K3Br3F10 (Cmmm) by PBE → unit cell volume 879.0 Å³, number of formula units Z 2
Pd6K3B2 (R-3m, No. 166) by r2SCAN → unit cell volume (hexagonal axes) 668.2 Å³, number of formula units Z 3, volume per atom 20.25 Å³
Zn4CdS2Se3 (R3m, No. 160) by r2SCAN → unit cell volume (hexagonal axes) 677.6 Å³, number of formula units Z 3
Ga3Os (P42/mnm, No. 136) by PET-OMAD-S (machine-learned potential) → cell volume 282.5 Å³, number of atoms in the cell 16, volume per atom 17.66 Å³
Bi2S2Te (I4/mmm, No. 139) by r2SCAN → volume of the unit cell (10 atoms) 279.3 Å³, volume per atom 27.93 Å³
C7H9CuIN (C2/c, No. 15) by r2SCAN+rVV10 → unit cell volume (152 atoms) 1640 Å³, volume per atom 10.79 Å³
orthorhombic Mo2C by r2SCAN → conventional cell volume (12 atoms) 148.9 Å³
AgCrSc2 (P4/mmm, No. 123) by SevenNet-0 (machine-learned potential) → volume of the conventional unit cell (Z = 1) 75.35 Å³, volume per atom 18.84 Å³
C22H4F8O2 (P-1, No. 2) by r2SCAN+rVV10 → unit cell volume 370.1 Å³, number of formula units Z 1
Pb3C2Ge (I-4m2, No. 119) by r2SCAN → volume of the conventional unit cell 274.2 Å³, number of formula units Z 2, volume per atom 22.85 Å³
GeSi7 (Amm2) by PBEsol → conventional cell volume 325.4 Å³, number of formula units Z 2, volume per atom 20.34 Å³
RbNiI3 (P63/mmc) by r2SCAN+rVV10 → volume of the conventional unit cell 691.0 Å³, number of atoms in the cell 20
Ba2CoWO6 (Fm-3m) by r2SCAN+rVV10 → volume of the unit cell 525.6 Å³, number of formula units Z 4, volume per atom 13.14 Å³
CoAuS2 (R-3m, No. 166) by optB88-vdW → cell volume V (hexagonal axes) 205.9 Å³, number of atoms in the cell 12, volume per atom 17.16 Å³
Al2TlIn2Sb5 (Imm2, No. 44) by r2SCAN → cell volume V (Z = 2) 662.6 Å³
Al3P2As (Imm2, No. 44) by TPSS → volume of the unit cell 258.0 Å³, number of formula units Z 2, volume per atom 21.50 Å³
Rh (Fm-3m, No. 225) by PBE+D3 → unit cell volume 54.60 Å³, number of atoms in the cell 4
CuTi (P-6m2, No. 187) by SevenNet-l3i5 (machine-learned potential) → unit cell volume 29.82 Å³, number of atoms in the cell 2, volume per atom 14.91 Å³
IrBi2 (Pnnm) by r2SCAN+rVV10 → volume of the unit cell 150.1 Å³, number of atoms in the cell 6
Ni3PtFe4 (P4/mmm, No. 123) by EAM (force field) → unit cell volume 91.90 Å³, number of atoms in the cell 8
HfSe2 (I-42d, No. 122) by PBE → volume of the conventional unit cell 427.2 Å³, number of atoms in the cell 12
Ga2MgSiN4 (Pmn21, No. 31) by r2SCAN → volume of the conventional unit cell 175.8 Å³, number of formula units Z 2
V2NdBaO5 (P4/mmm, No. 123) by PBEsol → unit-cell volume (9 atoms) 109.5 Å³
AgPt2 (P-3m1, No. 164) by r2SCAN → volume of the conventional unit cell (Z = 1) 47.31 Å³
Hf2Ni2SiGe (P-4m2) by PBE → volume of the unit cell 98.60 Å³, number of atoms in the cell 6
AlCa3O4F (I4/mcm, No. 140) by r2SCAN+D3(BJ)-ATM → cell volume 430.8 Å³, number of atoms in the cell 36
RuNi (R-3m) by PET-OMat-S (machine-learned potential) → volume of the unit cell (hexagonal axes) 74.76 Å³, number of formula units Z 3
Sr2PbGeO4 (Pmm2) by MACE-MPA-0 (machine-learned potential) (remark: doubtful: it relaxed to a cell whose proportions differ from the given one's by over 8%) → volume of the conventional unit cell (8 atoms) 177.3 Å³
TaLiF6 (P42/m, No. 84) by r2SCAN → volume of the unit cell 253.8 Å³, number of atoms in the cell 16
BaClI (P4/nmm) by PBE → unit-cell volume 221.3 Å³, number of atoms in the cell 6
WNb (Cmmm, No. 65) by LDA → unit cell volume 64.65 Å³, number of formula units Z 2
Nb3TaO8 (Immm, No. 71) by MACE-MPA-0 (machine-learned potential) → unit cell volume (24 atoms) 292.5 Å³